Computed values

compound	space group	system	theory	work function [eV]
monoclinic VAs$_2$(001)	C2/m	As termination above V	r2SCAN	5.07